DFT results

Crystal	Symmetry	Theory	Result
BaAu2ZnGa	I-4m2	r²SCAN	energy above hull 20 meV/atom; cohesive energy 3.22 eV/atom; states at Fermi level 0.43 per eV per atom; unenhanced Sommerfeld coefficient 5.10 mJ/(mol K²); density 9.62 g/cm³; formation energy with spin-orbit coupling -0.601 eV/atom
hexagonal ScAlSi	P-62m	r²SCAN	energy above hull 54 meV/atom; cohesive energy 4.66 eV/atom; states at Fermi level 0.38 per eV per atom; unenhanced Sommerfeld coefficient 2.70 mJ/(mol K²); density 3.25 g/cm³
rhombohedral Fe3S8	R-3	r²SCAN	energy above hull 77 meV/atom; cohesive energy 3.77 eV/atom; states at Fermi level 0.12 per eV per atom; unenhanced Sommerfeld coefficient 3.0 mJ/(mol K²); density 4.26 g/cm³
Ti2Pd3Au6	C2/m	r²SCAN	energy above hull 0.0 meV/atom; cohesive energy 4.23 eV/atom; states at Fermi level 0.44 per eV per atom; unenhanced Sommerfeld coefficient 11.3 mJ/(mol K²); density 14.85 g/cm³; formation energy with spin-orbit coupling -0.415 eV/atom
monoclinic SnTe5	C2/m	r2SCAN+rVV10	energy above hull 60 meV/atom; cohesive energy 2.70 eV/atom; states at Fermi level 0.21 per eV per atom; unenhanced Sommerfeld coefficient 2.88 mJ/(mol K²); density 6.33 g/cm³; formation energy with spin-orbit coupling -0.033 eV/atom
cubic TaVW2	Fm-3m	r²SCAN	energy above hull 93 meV/atom; cohesive energy 7.18 eV/atom; states at Fermi level 0.81 per eV per atom; unenhanced Sommerfeld coefficient 7.64 mJ/(mol K²); density 15.89 g/cm³; formation energy with spin-orbit coupling -0.029 eV/atom
cubic Sr12Ag6In	Im-3	r²SCAN	energy above hull 39 meV/atom; cohesive energy 2.39 eV/atom; states at Fermi level 0.77 per eV per atom; unenhanced Sommerfeld coefficient 34.6 mJ/(mol K²); density 4.24 g/cm³
orthorhombic Ni2InP	Pmmn	r²SCAN	energy above hull 0.0 meV/atom; cohesive energy 4.20 eV/atom; states at Fermi level 0.39 per eV per atom; unenhanced Sommerfeld coefficient 3.68 mJ/(mol K²); density 7.59 g/cm³
orthorhombic FeNiAu	Imm2	r²SCAN	energy above hull 84 meV/atom; cohesive energy 4.23 eV/atom; states at Fermi level 0.52 per eV per atom; unenhanced Sommerfeld coefficient 3.66 mJ/(mol K²); density 12.78 g/cm³; formation energy with spin-orbit coupling -0.002 eV/atom
triclinic Cu4MgGa2Al2O4(AsO4)4	P1	r²SCAN	energy above hull 73 meV/atom; cohesive energy 4.65 eV/atom; states at Fermi level 0.29 per eV per atom; unenhanced Sommerfeld coefficient 22.4 mJ/(mol K²); density 4.06 g/cm³
tetragonal Sc2HfIr5B2	P4/mbm	r²SCAN	energy above hull 14 meV/atom; cohesive energy 7.20 eV/atom; states at Fermi level 0.20 per eV per atom; unenhanced Sommerfeld coefficient 4.7 mJ/(mol K²); density 14.63 g/cm³; formation energy with spin-orbit coupling -0.948 eV/atom
monoclinic SrCuMnS3	P2_1/m	r²SCAN	energy above hull 63 meV/atom; cohesive energy 4.19 eV/atom; states at Fermi level 0.33 per eV per atom; unenhanced Sommerfeld coefficient 4.68 mJ/(mol K²); density 4.23 g/cm³